Task: estimate the r²SCAN shifted to the HSE06 gap result for MgN₂Pu (space group C2/m).
Answer: index of refraction at 589 nm along a principal axis tilted 34° from a 3.03, refractive index at 589 nm at 11° to the c axis 3.12 and refractive index n along [010] at λ = 589 nm 3.89

Q: What does r2SCAN meta-GGA give for Hf3Al (space group Pm-3m)?
A: The wavelength of the dip in R(λ) is 670 nm and the reflectance at the dip minimum is 55 %.

Task: estimate the r²SCAN+U result for K2UCl5 (space group Pnma).
Answer: magnetization 0.15 T

Q: What does r2SCAN meta-GGA give for B₃CaPt₆ (space group Cm)?
A: The electronic DOS at the Fermi energy is 0.29 per eV per atom.

Task: estimate the HSE06 hybrid DFT result for BeCdO₂ (space group I4̄2d).
Answer: theoretical band gap 2.91 eV

Q: What does r²SCAN shifted to the HSE06 gap give for KLiO₂Zn (space group C2/m)?
A: The direct absorption onset at α = 1 μm⁻¹ is 3.99 eV, the theoretical E_onset − Eg is 0.03 eV, the direct absorption onset at α = 10 μm⁻¹ is 4.86 eV, the absorption coefficient at 589 nm from direct transitions is 0.00 per μm and the ideal PCE at 0.5 μm absorber thickness (direct transitions only) is 0.0 %.

Task: estimate the HSE06 hybrid DFT result for YIn2GaBr6 (space group R3).
Answer: theoretical lowest direct bandgap 3.58 eV and theoretical band gap with SOC 3.51 eV

Task: estimate the r2SCAN meta-GGA result for CeRuIn (space group C2/m).
Answer: modulus of the indium nuclear quadrupole coupling e²Qq/h 182 MHz and highest In NQR frequency 29.9 MHz